{"formula": "LaGe", "sg": "Cmcm", "case": "(021) surface", "xc": "DFT-r2SCAN", "remark": "on (021), with the saddle 0.06 eV below the gas", "r2SCAN NH3(g) dissociative chemisorption barrier [eV]": 0.00}
{"formula": "rhombohedral Sn3Si4Ge7", "sg": "R3m, no. 160", "xc": "DFT-r2SCAN", "remark": "without LO-TO splitting", "ω_max(Γ) [cm^-1]": 394}